Computed values

At the r2SCAN+rVV10 level, TaBaFrS4 (space group P2_1/m) shows a calculated Eg (direct) of 3.04 eV, a calculated Eg (with SOC) of 2.94 eV and a calculated SOC-corrected minimum direct gap of 3.01 eV.